First-principles data

| compound | space group | case | theory | remark | result |
|---|---|---|---|---|---|
| Co2MnGa intermetallic | P4/mmm | - | r2SCAN | - | shear modulus 94.3 GPa; Young's modulus 242 GPa; Poisson ratio 0.28; density 8.75 g/cm³; hydrostatic bulk modulus 185 GPa; universal anisotropy index 1.3 |
| AgCd2AlSe4 | I-42m | - | r2SCAN+rVV10 | - | electron density of states mass 0.13 m_e; effective density of conduction states at 300 K 1.2e+18 per cm³; distance to the next conduction band 1.77 eV; hole mass 1.3 m_e; hole density of states mass 2.6 m_e; effective density of valence states at 300 K 1e+20 per cm³ |
| Al6 Ca1 H12 O28 S4 | R-3m | - | r2SCAN+rVV10 | - | bulk over shear modulus 1.33; longitudinal sound speed 7.12 km/s; transverse sound speed 4.36 km/s; mean sound speed 4.81 km/s; Debye temperature 689 K; minimum lattice thermal conductivity 2.0 W/(m K) |
| wurtzite gallium mononitride | - | B-on-Ga substitution paired with a Ga interstitial (B_Ga–Ga_i) | HSE06 | the host may rearrange around B_Ga–Ga_i(-1) | transition level above valence band (0/-1) 3.14 eV; transition level below conduction band (0/-1) 0.05 eV |
| Ag2 S2 Sn1 Te2 Zn1 | Aem2 | - | LDA | doubtful: it includes the strain energy of another functional's geometry | energy relative to the Fmm2 order 39.81 meV/atom |
| black dioptase (copper(II) metasilicate) | - | - | r2SCAN | - | rms displacement along one axis at 0 K (Cu) 0.041 Å; rms displacement along one axis at 0 K (Si) 0.042 Å; rms displacement along one axis at 0 K (O) 0.057 Å |
| InSnSe2 (indium tin selenide) | I4mm | - | r2SCAN+rVV10 | - | absorption of a small sphere in water (400 to 700 nm) 10 μm²/μm³; absorption of a small sphere in water (700 to 1350 nm) 4.0 μm²/μm³ |
| PtTe/single-layer GaSe junction | - | - | r2SCAN+rVV10 with HSE06 band edges | this method failed a lab check: a barrier's change between two contacts, against spectra | electron barrier 1.32 eV; hole barrier 1.67 eV |
| Ag1 As1 Se2 | R-3m | p-type conduction | HSE06 + SOC | - | Seebeck coefficient at 600 K (doping 1e+18 per cm³) 59 μV/K; Seebeck coefficient at 600 K (doping 1e+19 per cm³) 418 μV/K; Seebeck coefficient at 600 K (doping 1e+20 per cm³) 289 μV/K; Seebeck coefficient at 600 K (doping 1e+21 per cm³) 118 μV/K |
| BaMg2Sb2 (10-11) (P-3m1)/La2O2S (01-11) (P-3m1) interface | - | - | r2SCAN+rVV10 | - | work of separation 0.707 J/m²; shortest distance across 1.97 Å; interface dipole 0.488 eV |
| Pd(NO3)2·2H2O | P21/c | - | r2SCAN+rVV10 shifted to the HSE06 gap | - | onset of direct absorption at 1 per μm 4.56 eV; theoretical onset above band gap 0.67 eV; onset of direct absorption at 10 per μm 4.98 eV; direct absorption at 589 nm 0.00 per μm; efficiency of an ideal solar cell 0.5 μm thick by direct absorption 0.0 % |
| NaLiFeCl4 | Imma | - | r2SCAN+U | - | distance to the next valence band of its spin 0.01 eV |
| Cu1 Mg1 O8 S2 | P21/c | - | r2SCAN | - | energy above hull 0.0 meV/atom; cohesive energy 4.54 eV/atom; density 3.36 g/cm³ |
| RbLiCd3O4 | Cm | - | r2SCAN | - | lowest optical phonon at the zone centre (negative if imaginary) 63.03 cm⁻¹ |
| BaPd5 intermetallic | P6/mmm | (10-11)-oriented surface, top layer a half-occupied layer of Pd, then Pd and Pd | r2SCAN | - | work function 4.29 eV |
| Cs3Pu2Br9 (cesium plutonium bromide) | P-3m1 | - | r2SCAN+rVV10 | - | electron density of states mass 19 m_e; effective density of conduction states at 300 K 2.1e+21 per cm³; distance to the next conduction band of its spin 0.00 eV; hole density of states mass 25 m_e; effective density of valence states at 300 K 3.2e+21 per cm³; distance to the next valence band of its spin 0.00 eV |
| HfNbAs2Te2 | Imm2 | - | r2SCAN | - | resistivity times mean free path along worst axis 43.4 ×10⁻¹⁶ Ω m² |
| Ga1 H1 Na1 P1 | P3m1 | - | r2SCAN | - | theoretical band gap 2.25 eV |
| Ca4CrN4 (calcium chromium nitride) | P-1 | - | r2SCAN | - | shear modulus 46.2 GPa; Young's modulus 120 GPa; Poisson ratio 0.30; density 3.29 g/cm³; hydrostatic bulk modulus 97.0 GPa; universal anisotropy index 1.1 |
| Na2AgAuF8 | Fmmm | - | MS0 | - | energy of mixing from NaAgF4 and NaAuF4 in the I4/mcm structure 0.775 meV/atom |
| HfCo4Si2 | P42/mnm | - | r2SCAN | - | quadrupole coupling size (Co) 17.3 MHz; highest NQR line (Co) 3.71 MHz; field gradient Vzz (Si) -1.18 ×10²¹ V/m²; field gradient's asymmetry (Si) 0.34 |
| Co13Ni16 intermetallic | I-43m | - | r2SCAN, at 300 K with vibrations | - | volume at 300 K with vibrations by r2SCAN 10.93 Å³ per atom |
| Ge2 Hf1 O8 Zr1 | I-4m2 | (100)-plane biaxial strain: +1.5% | HSE06+BSE | - | refractive index at 589 nm with excitons 2.091 |
| Rb3ZrS3 (rubidium zirconium sulfide) | C2/m | - | r2SCAN+rVV10 | - | field gradient Vzz (Zr) -7.61 ×10²¹ V/m²; field gradient's asymmetry (Zr) 0.54; quadrupole coupling size (Zr) 32.4 MHz; highest NQR line (Zr) 9.24 MHz |